Simulation summary

When Sc<sub>4</sub>SiS<sub>2</sub> [R-3m] is calculated with r2SCAN, the max. atomic moment is 0.34 μB, the net magnetization is 0.12 T, the magnitude of the spin polarization at the Fermi level is 0.00 % and the energy gain of the FM state over the most stable alternative spin configuration is 6 meV per magnetic atom.
When MoW<sub>2</sub>YO<sub>8</sub> [P2/c] is calculated with r2SCAN+U, the max. atomic moment is 1.70 μB, the net magnetization is 0.00 T and the energy gain of the FM state over the most stable alternative spin configuration is -1 meV per magnetic atom.